With r²SCAN, we obtain for KLiBe2H6 [C2] an incompressibility of 21 GPa, a modulus of rigidity (G) of 15 GPa and an E of 36 GPa.
Calculations on rhombohedral HgSiF6 [No. 148] with r²SCAN yield an incompressibility of 32 GPa, a modulus of rigidity (G) of 15 GPa and an E of 39 GPa.
Calculations on orthorhombic Ti2NiP2 [No. 31] with r²SCAN yield an incompressibility of 172 GPa, a modulus of rigidity (G) of 95 GPa and an E of 240 GPa.
Calculations on tetragonal La2Pt2Sb [No. 127] with r²SCAN yield an incompressibility of 92 GPa, a modulus of rigidity (G) of 26 GPa and an E of 71 GPa.
With r²SCAN, we obtain for spinel MgRh2O4 [No. 227] an incompressibility of 188 GPa, a modulus of rigidity (G) of 58 GPa and an E of 157 GPa.